Computed values

cubic Sr6Sn2N (space group Fm-3m)
functional: r2SCAN
electric field gradient V_zz at Sr: -4.28 ×10²¹ V/m²
asymmetry parameter of the electric field gradient at Sr: 0.00
unsigned quadrupole coupling constant (QCC) of Sr: 31.6 MHz
position of the highest-frequency peak in the strontium NQR spectrum: 5.26 MHz
electric field gradient V_zz at Sn: 0.00 ×10²¹ V/m²
electric field gradient V_zz at N: 0.00 ×10²¹ V/m²

tetragonal Mg2RhIr5B2 (space group P4/mbm)
functional: r2SCAN
electric field gradient V_zz at B: 0.45 ×10²¹ V/m²
unsigned quadrupole coupling constant (QCC) of B: 0.443 MHz
position of the highest-frequency peak in the boron NQR spectrum: 0.225 MHz

rhombohedral Ba2YBiO6 (space group R-3)
functional: r2SCAN
electric field gradient V_zz at Ba: 3.39 ×10²¹ V/m²
asymmetry parameter of the electric field gradient at Ba: 0.00
unsigned quadrupole coupling constant (QCC) of Ba: 19.3 MHz
position of the highest-frequency peak in the barium NQR spectrum: 9.67 MHz
electric field gradient V_zz at Y: 1.07 ×10²¹ V/m²
asymmetry parameter of the electric field gradient at Y: 0.00

monoclinic Tl2VBr4Cl2 (space group C2/m)
functional: r2SCAN+U+rVV10
electric field gradient V_zz at Tl: 1.79 ×10²¹ V/m²
asymmetry parameter of the electric field gradient at Tl: 0.66
electric field gradient V_zz at V: 3.57 ×10²¹ V/m²
asymmetry parameter of the electric field gradient at V: 0.01
unsigned quadrupole coupling constant (QCC) of V: 4.49 MHz
position of the highest-frequency peak in the vanadium NQR spectrum: 0.963 MHz

orthorhombic YSc4Mg2 (space group Cmmm)
functional: r2SCAN
electric field gradient V_zz at Y: 4.86 ×10²¹ V/m²
asymmetry parameter of the electric field gradient at Y: 0.40
electric field gradient V_zz at Mg: 1.56 ×10²¹ V/m²
asymmetry parameter of the electric field gradient at Mg: 0.22
unsigned quadrupole coupling constant (QCC) of Mg: 7.50 MHz
position of the highest-frequency peak in the magnesium NQR spectrum: 2.23 MHz

triclinic BaAs2Te2Se6 (space group P-1)
functional: r2SCAN+rVV10
electric field gradient V_zz at Ba: -1.53 ×10²¹ V/m²
asymmetry parameter of the electric field gradient at Ba: 0.73
unsigned quadrupole coupling constant (QCC) of Ba: 8.74 MHz
position of the highest-frequency peak in the barium NQR spectrum: 4.74 MHz
electric field gradient V_zz at As: -12.6 ×10²¹ V/m²
asymmetry parameter of the electric field gradient at As: 0.54

Hf2ZrS (space group Cmcm)
functional: r2SCAN
electric field gradient V_zz at Hf: 5.47 ×10²¹ V/m²
asymmetry parameter of the electric field gradient at Hf: 0.97
unsigned quadrupole coupling constant (QCC) of Hf: 446 MHz
position of the highest-frequency peak in the hafnium NQR spectrum: 85.8 MHz
electric field gradient V_zz at Zr: 11.1 ×10²¹ V/m²
asymmetry parameter of the electric field gradient at Zr: 0.15

Cs2AgCuCl4 (space group Fddd)
functional: r2SCAN+rVV10
electric field gradient V_zz at Cu: 1.57 ×10²¹ V/m²
asymmetry parameter of the electric field gradient at Cu: 0.40
unsigned quadrupole coupling constant (QCC) of Cu: 8.37 MHz
position of the highest-frequency peak in the copper NQR spectrum: 4.29 MHz
electric field gradient V_zz at Cl: 6.51 ×10²¹ V/m²
asymmetry parameter of the electric field gradient at Cl: 0.98

orthorhombic BaMg2Ga3 (space group Cmcm)
functional: r2SCAN
electric field gradient V_zz at Ba: 8.11 ×10²¹ V/m²
asymmetry parameter of the electric field gradient at Ba: 0.59
unsigned quadrupole coupling constant (QCC) of Ba: 46.3 MHz
position of the highest-frequency peak in the barium NQR spectrum: 24.5 MHz
electric field gradient V_zz at Mg: 0.72 ×10²¹ V/m²
asymmetry parameter of the electric field gradient at Mg: 0.69

trigonal Ra3In2MoO9 (space group P-3m1)
functional: r2SCAN
electric field gradient V_zz at In: 2.49 ×10²¹ V/m²
asymmetry parameter of the electric field gradient at In: 0.00
unsigned quadrupole coupling constant (QCC) of In: 46.5 MHz
position of the highest-frequency peak in the indium NQR spectrum: 7.74 MHz
electric field gradient V_zz at Mo: 2.03 ×10²¹ V/m²
asymmetry parameter of the electric field gradient at Mo: 0.00

rhombohedral Sn2SbTe (space group R-3m)
functional: r2SCAN+rVV10
electric field gradient V_zz at Te: 3.00 ×10²¹ V/m²
asymmetry parameter of the electric field gradient at Te: 0.00

monoclinic Cu3CoCl2F6 (space group C2/m)
functional: r2SCAN+U
electric field gradient V_zz at Co: -8.00 ×10²¹ V/m²
asymmetry parameter of the electric field gradient at Co: 0.97
unsigned quadrupole coupling constant (QCC) of Co: 81.2 MHz
position of the highest-frequency peak in the cobalt NQR spectrum: 15.7 MHz
electric field gradient V_zz at Cl: -13.4 ×10²¹ V/m²
asymmetry parameter of the electric field gradient at Cl: 0.35

orthorhombic CsAcMnSe3 (space group Cmcm)
functional: r2SCAN+rVV10
electric field gradient V_zz at Cs: -1.64 ×10²¹ V/m²
asymmetry parameter of the electric field gradient at Cs: 0.84
unsigned quadrupole coupling constant (QCC) of Cs: 0.136 MHz
position of the highest-frequency peak in the cesium NQR spectrum: 0.027 MHz
electric field gradient V_zz at Mn: -4.20 ×10²¹ V/m²
asymmetry parameter of the electric field gradient at Mn: 0.27

orthorhombic Nb3W2B6 (space group Cmmm)
functional: r2SCAN
electric field gradient V_zz at W: 8.07 ×10²¹ V/m²
asymmetry parameter of the electric field gradient at W: 0.79

orthorhombic VCu3Au4 (space group Pmma)
functional: r2SCAN
electric field gradient V_zz at V: -1.14 ×10²¹ V/m²
unsigned quadrupole coupling constant (QCC) of V: 1.43 MHz
position of the highest-frequency peak in the vanadium NQR spectrum: 0.300 MHz

trigonal YCdIO6 (space group P-31c)
functional: r2SCAN
electric field gradient V_zz at Y: 11.8 ×10²¹ V/m²
asymmetry parameter of the electric field gradient at Y: 0.00
electric field gradient V_zz at Cd: 2.78 ×10²¹ V/m²
asymmetry parameter of the electric field gradient at Cd: 0.00
electric field gradient V_zz at I: 1.48 ×10²¹ V/m²
asymmetry parameter of the electric field gradient at I: 0.00

hexagonal Hf3Zr3FeAl2 (space group P-62m)
functional: r2SCAN
electric field gradient V_zz at Hf: -22.1 ×10²¹ V/m²
asymmetry parameter of the electric field gradient at Hf: 0.39
unsigned quadrupole coupling constant (QCC) of Hf: 1800 MHz
position of the highest-frequency peak in the hafnium NQR spectrum: 380 MHz
electric field gradient V_zz at Zr: 2.09 ×10²¹ V/m²
asymmetry parameter of the electric field gradient at Zr: 0.26

Ti2FeRh (space group P4/mmm)
functional: r2SCAN
electric field gradient V_zz at Ti: -0.54 ×10²¹ V/m²
asymmetry parameter of the electric field gradient at Ti: 0.05
unsigned quadrupole coupling constant (QCC) of Ti: 3.22 MHz
position of the highest-frequency peak in the titanium NQR spectrum: 0.690 MHz
electric field gradient V_zz at Fe: -1.82 ×10²¹ V/m²
asymmetry parameter of the electric field gradient at Fe: 0.00

tetragonal VRuRh2 (space group P4/mmm)
functional: r2SCAN
electric field gradient V_zz at V: 0.55 ×10²¹ V/m²
asymmetry parameter of the electric field gradient at V: 0.00
unsigned quadrupole coupling constant (QCC) of V: 0.687 MHz
position of the highest-frequency peak in the vanadium NQR spectrum: 0.147 MHz
electric field gradient V_zz at Ru: -1.85 ×10²¹ V/m²
asymmetry parameter of the electric field gradient at Ru: 0.00

orthorhombic TaCuZnGa (space group Pmmm)
functional: r2SCAN
electric field gradient V_zz at Ta: 5.01 ×10²¹ V/m²
asymmetry parameter of the electric field gradient at Ta: 0.18
unsigned quadrupole coupling constant (QCC) of Ta: 384 MHz
position of the highest-frequency peak in the tantalum NQR spectrum: 82.0 MHz
electric field gradient V_zz at Cu: 4.09 ×10²¹ V/m²
asymmetry parameter of the electric field gradient at Cu: 0.15

monoclinic magnesium dichromate (space group P2_1)
functional: r2SCAN
electric field gradient V_zz at Mg: 2.43 ×10²¹ V/m²
asymmetry parameter of the electric field gradient at Mg: 0.86
unsigned quadrupole coupling constant (QCC) of Mg: 11.7 MHz
position of the highest-frequency peak in the magnesium NQR spectrum: 3.16 MHz

Y2MoRu3 (space group R-3m)
functional: r2SCAN
electric field gradient V_zz at Ru: 5.18 ×10²¹ V/m²
asymmetry parameter of the electric field gradient at Ru: 0.16
unsigned quadrupole coupling constant (QCC) of Ru: 57.6 MHz
position of the highest-frequency peak in the ruthenium NQR spectrum: 17.2 MHz

rhombohedral MgIn2GeO6 (space group R3)
functional: r2SCAN
electric field gradient V_zz at Mg: 0.50 ×10²¹ V/m²
asymmetry parameter of the electric field gradient at Mg: 0.00
unsigned quadrupole coupling constant (QCC) of Mg: 2.41 MHz
position of the highest-frequency peak in the magnesium NQR spectrum: 0.724 MHz
electric field gradient V_zz at Ge: 0.58 ×10²¹ V/m²
asymmetry parameter of the electric field gradient at Ge: 0.00

C12H8B2Br2O2 (space group P21/c)
functional: r2SCAN+rVV10
electric field gradient V_zz at B: 3.64 ×10²¹ V/m²
asymmetry parameter of the electric field gradient at B: 0.32
unsigned quadrupole coupling constant (QCC) of B: 3.57 MHz
position of the highest-frequency peak in the boron NQR spectrum: 1.81 MHz
electric field gradient V_zz at O: 10.1 ×10²¹ V/m²
asymmetry parameter of the electric field gradient at O: 0.08